DFT results

[rev-vdW-DF2] AcInTe2 in I41/amd: magnetization M = 0.00 μ_B/atom
[r2SCANh] Ca3Fe2Si3O12 garnet (remark: in its own antiferromagnetic order): magnetization M = 0.00 μ_B/atom
[HSE06 hybrid DFT] SiCH4Br in Pbca: magnetization M = 0.00 μ_B/atom
[r2SCAN meta-GGA] VCo6Ge in P4/mmm, -1.5% biaxial strain parallel to (001), zero out-of-plane strain (remark: doubtful): magnetization M = 0.68 μ_B/atom
[DFT (PBEsol)] Li11TiP5 in Cm: magnetization M = 0.00 μ_B/atom
[r2SCAN meta-GGA] HfCo2Si2 in I4/mmm: magnetization M = 0.00 μ_B/atom
[r2SCAN meta-GGA] Cs2KGdF6 in I4/m: magnetization M = 0.70 μ_B/atom
[r2SCAN+U] Ba2Ca2LaFe5O13 in Ima2: magnetization M = 0.00 μ_B/atom
[r2SCAN meta-GGA] HoNiO3 in Pnma (remark: 4f moments left out): magnetization M = 0.20 μ_B/atom
[N12] LaRuSbO6 in P312, (11-20) surface, thickness t = 5.3 Å: magnetization M = 0.22 μ_B/atom
[r2SCAN+rVV10] 4H-NbSe2 in P-6m2: magnetization M = 0.29 μ_B/atom
[r2SCAN+U] swedenborgite BaCaCo4O7: magnetization M = 0.15 μ_B/atom
[r2SCAN+rVV10] K2NaInBi2 in Ibam: magnetization M = 0.00 μ_B/atom
[LDA (VWN)] VHf2S3Se3 in P3m1: magnetization M = 0.12 μ_B/atom
[r2SCAN meta-GGA] La3AgZn2 in P4/mmm: magnetization M = 0.10 μ_B/atom
[r2SCAN meta-GGA] Ti2VW in Fm-3m: magnetization M = 0.74 μ_B/atom